DFT results

Task: estimate the SevenNet-l3i5 (machine-learned potential) result for InHgCs<sub>2</sub>Br<sub>6</sub> in P4/mmm.
Answer: unit cell volume 374.0 Å³, number of atoms in the cell 10 and volume per atom 37.40 Å³

Q: What does HSE06 give for MoO3 in P6/mmm?
A: The unit cell volume (Z = 1) is 41.40 Å³.

Q: What does MACE-MPA-0 (machine-learned potential) give for SnCuBaGe<sub>2</sub> in I4mm?
A: The unit-cell volume (10 atoms) is 240.4 Å³.

Q: What does r²SCAN+rVV10 give for Er5Bi3 in Pnma?
A: The conventional cell volume (32 atoms) is 895.0 Å³ and the volume per atom is 27.97 Å³.

Q: What does r²SCAN+rVV10 give for W2O3Se5 in Cc?
A: The volume of the unit cell (40 atoms) is 978.4 Å³.

Q: What does PET-OMAD-S (machine-learned potential) give for AuTa<sub>8</sub> in I4/mmm?
A: The cell volume V (18 atoms) is 315.8 Å³.

Task: estimate the r²SCANh result for Pr<sub>4</sub>Sr<sub>3</sub>O<sub>9</sub> in P-3m1.
Answer: cell volume V (16 atoms) 265.1 Å³

Q: What does SevenNet-0 (machine-learned potential) give for Co<sub>6</sub>ZrGe<sub>3</sub>Si<sub>3</sub> in P-6m2?
A: The unit-cell volume (13 atoms) is 166.3 Å³ and the volume per atom is 12.79 Å³.

Q: What does MACE-MPA-0 (machine-learned potential) give for chalcopyrite AlAgSe<sub>2</sub>?
A: The cell volume V (Z = 4) is 406.3 Å³ and the volume per atom is 25.40 Å³.

Q: What does Tersoff (force field) give for Ge in P43212?
A: The cell volume (12 atoms) is 261.4 Å³.

Task: estimate the TM result for AlZn<sub>2</sub>Ag in I-4m2.
Answer: cell volume 120.6 Å³, number of atoms in the cell 8 and volume per atom 15.08 Å³

Q: What does r2SCAN give for Mn4Al11 in P-1?
A: The volume of the conventional unit cell (15 atoms) is 213.0 Å³.

Q: What does SevenNet-l3i5 (machine-learned potential) give for ZnCuO<sub>2</sub> in P-4m2?
A: The cell volume (Z = 1) is 48.43 Å³.

Task: estimate the LDA result for RuTiCaBaO<sub>6</sub> in Pmmm.
Answer: unit cell volume 115.5 Å³, number of formula units Z 1 and volume per atom 11.55 Å³

Task: estimate the r²SCAN+rVV10 result for Rb2ZrBr6 in I4/m.
Answer: unit cell volume 596.2 Å³ and number of formula units Z 2

Task: estimate the AM05 result for GaHg<sub>3</sub>Ba<sub>2</sub> in Pmm2.
Answer: cell volume V (Z = 1) 164.1 Å³